compound & symmetry & functional & remark & total spin moment [μB/formula unit] \\
\hline
PdCo2Ni & P21/m & rSCAN & another spin order may be lower & 4.73 \\
FeRu6Al5 & Cmmm, No. 65 & r2SCAN & - & 0.00 \\
Co4Pd4PtNi4 & I4/m, No. 87 & PBEsol & another spin order may be lower & 11.75 \\
Co3Sn2 & R-3m, No. 166 & PBEsol & - & 1.27 \\
K4Fe4O7Cl2 & P-3, No. 147 & PBE & - & 0.00 \\
Mg2ZnO3 & Pnma & r2SCAN+rVV10 & - & 0.00 \\
CaNiSi & P21/c, No. 14 & r2SCAN & - & 0.00 \\
Y3Pt3As2 & P-62m & r2SCAN & - & 0.00 \\
SrNb6O16 & Amm2, No. 38 & r2SCAN & - & 0.00 \\
Hf2VS2Se4 & P-3m1, No. 164 & LDA & another spin order may be lower & 1.05 \\
AgAuSc2O4 & Pbcm, No. 57 & r2SCAN+rVV10 & - & 0.00 \\
Co11Pb4Si & Pm-3m, No. 221 & r2SCAN & another spin order may be lower & 16.34 \\